Calculated properties

## ZnInGaTe₂Se₂ [P1], electrons as charge carriers
HSE06 + spin-orbit coupling results
(S²σ/τ)_max at T = 300 K subject to abs(S) ≥ 100 μV/K: 1.6 ×10¹⁰ W/(m K² s)
(S²σ/τ)_max at T = 600 K subject to abs(S) ≥ 100 μV/K: 13 ×10¹⁰ W/(m K² s)
(S²σ/τ)_max at T = 900 K subject to abs(S) ≥ 100 μV/K: 30 ×10¹⁰ W/(m K² s)

## Li₃AuO₃ [P4₂/mnm], mobile holes (h⁺)
HSE06 + spin-orbit coupling results
maximum S²σ/τ at 300 K: 7.6 ×10¹⁰ W/(m K² s)
maximum S²σ/τ at 600 K: 9.7 ×10¹⁰ W/(m K² s)
maximum S²σ/τ at 900 K: 9.9 ×10¹⁰ W/(m K² s)

## ordered MgTe₀.₈S₀.₂ [I-4m2], electrons as charge carriers
r2SCAN + spin-orbit coupling results
maximum S²σ/τ at 300 K: 2.1 ×10¹⁰ W/(m K² s)
maximum S²σ/τ at 600 K: 7.0 ×10¹⁰ W/(m K² s)
maximum S²σ/τ at 900 K: 16 ×10¹⁰ W/(m K² s)

## AgCuGa₂O₄ [P-6m2], mobile holes (h⁺)
r2SCAN + spin-orbit coupling results
remark: The undoped crystal's own electrons and holes change the coefficient by 10 μV/K or more up to 10¹⁹ per cm³ at 600 K and up to 10²⁰ at 900 K, and the second set's often at heavier doping and lower temperature too. Those values, of which some even have their sign reversed, hang on the gap, and on giving electrons and holes the same relaxation time. r2SCAN usually makes a gap too narrow. HSE06 gives these bands a gap of 1.64 eV
maximum S²σ/τ at 300 K: 37 ×10¹⁰ W/(m K² s)
maximum S²σ/τ at 600 K: 52 ×10¹⁰ W/(m K² s)
maximum S²σ/τ at 900 K: 60 ×10¹⁰ W/(m K² s)

## half-Heusler ThNiSn, electrons as charge carriers
r2SCAN + spin-orbit coupling results
remark: The undoped crystal's own electrons and holes change the coefficient by 10 μV/K or more up to 10¹⁹ per cm³ at 300 K, up to 10²⁰ at 600 K and up to 10²⁰ at 900 K, and the second set's often at heavier doping and lower temperature too. Those values hang on the gap, and on giving electrons and holes the same relaxation time. HSE06 gives these bands a gap of 0.20 eV
maximum S²σ/τ at 300 K: 23 ×10¹⁰ W/(m K² s)
maximum S²σ/τ at 600 K: 53 ×10¹⁰ W/(m K² s)
maximum S²σ/τ at 900 K: 85 ×10¹⁰ W/(m K² s)

## ordered ZnGe₀.₅Si₀.₅N₂ [I-42m], mobile holes (h⁺)
r2SCAN + spin-orbit coupling results
maximum S²σ/τ at 300 K: 20 ×10¹⁰ W/(m K² s)
maximum S²σ/τ at 600 K: 49 ×10¹⁰ W/(m K² s)
maximum S²σ/τ at 900 K: 67 ×10¹⁰ W/(m K² s)

## TlI-type SnS, mobile holes (h⁺)
r2SCAN + spin-orbit coupling results
remark: The undoped crystal's own electrons and holes change the coefficient by 10 μV/K or more up to 10¹⁸ per cm³ at 600 K and up to 10¹⁹ at 900 K, and the second set's often at heavier doping and lower temperature too. Those values hang on the gap, and on giving electrons and holes the same relaxation time. r2SCAN usually makes a gap too narrow. HSE06 gives these bands a gap of 0.55 eV
maximum S²σ/τ at 300 K: 7.2 ×10¹⁰ W/(m K² s)
maximum S²σ/τ at 600 K: 22 ×10¹⁰ W/(m K² s)
maximum S²σ/τ at 900 K: 41 ×10¹⁰ W/(m K² s)

## BaLa₂Se₄ [I-42d], mobile holes (h⁺)
HSE06 + spin-orbit coupling results
maximum S²σ/τ at 300 K: 16 ×10¹⁰ W/(m K² s)
maximum S²σ/τ at 600 K: 34 ×10¹⁰ W/(m K² s)
maximum S²σ/τ at 900 K: 44 ×10¹⁰ W/(m K² s)

## K₃Nb₃O₆(BO₃)₂ [P31m], mobile holes (h⁺)
HSE06 + spin-orbit coupling results
maximum S²σ/τ at 300 K: 14 ×10¹⁰ W/(m K² s)
maximum S²σ/τ at 600 K: 26 ×10¹⁰ W/(m K² s)
maximum S²σ/τ at 900 K: 33 ×10¹⁰ W/(m K² s)

## CaAl2Si2O8 [P21], electrons
r2SCAN + spin-orbit coupling results
maximum S²σ/τ at 300 K: 3.0 ×10¹⁰ W/(m K² s)
maximum S²σ/τ at 600 K: 8.2 ×10¹⁰ W/(m K² s)
maximum S²σ/τ at 900 K: 15 ×10¹⁰ W/(m K² s)

## TaO₂ [I4₁/a], mobile holes (h⁺)
r2SCAN + spin-orbit coupling results
remark: The undoped crystal's own electrons and holes change the coefficient by 10 μV/K or more up to 10¹⁸ per cm³ at 300 K, up to 10²⁰ at 600 K and up to 10²⁰ at 900 K, and the second set's often at heavier doping and lower temperature too. Those values, of which some even have their sign reversed, hang on the gap, and on giving electrons and holes the same relaxation time. r2SCAN usually makes a gap too narrow. HSE06 gives these bands a gap of 1.07 eV
maximum S²σ/τ at 300 K: 12 ×10¹⁰ W/(m K² s)
maximum S²σ/τ at 600 K: 21 ×10¹⁰ W/(m K² s)
maximum S²σ/τ at 900 K: 26 ×10¹⁰ W/(m K² s)

## K₃CaHP₂O₈ [C2/m], mobile holes (h⁺)
r2SCAN + spin-orbit coupling results
maximum S²σ/τ at 300 K: 8.8 ×10¹⁰ W/(m K² s)
maximum S²σ/τ at 600 K: 18 ×10¹⁰ W/(m K² s)
maximum S²σ/τ at 900 K: 21 ×10¹⁰ W/(m K² s)